DFT results

SrTa4O10 (space group P1) | r2SCAN | magnetic moment 0.00 μB per formula unit
Ba₅PdInPb (space group Fmmm, No. 69) | r2SCAN | magnetic moment 0.00 μB per formula unit
PbICl (space group Pnma, No. 62) | rev-vdW-DF2 | magnetic moment 0.00 μB per formula unit
Co₂Ni (space group P3̄m1, No. 164) | PBEsol | magnetic moment 3.82 μB per formula unit
Li₂BaNpF₈ (space group C2, No. 5) | r2SCAN+U | magnetic moment 3.0 μB per formula unit
CsAgCdH₄ (space group F4̄3m, No. 216) | r2SCAN | magnetic moment 0.00 μB per formula unit
SbO(AsO4) (space group C2/c) | r2SCAN+rVV10 | magnetic moment 0.00 μB per formula unit
Ni4SnSiO8 (space group F-43m) | PBEsol (remark: another spin order may be lower) | magnetic moment 8.00 μB per formula unit
Sr₂RuO₅ (space group C2/c, No. 15) | HSE06 | magnetic moment 0.00 μB per formula unit
FeVO₃ (space group P1̄, No. 2) | r2SCAN+U | magnetic moment 0.00 μB per formula unit
MnGe₂ (space group C2/m, No. 12) | HSEsol (remark: other calculations of this phase find no net moment) | magnetic moment 1.00 μB per formula unit
Cs₃O (space group P6₃/mcm, No. 193) | rev-vdW-DF2 | magnetic moment 0.00 μB per formula unit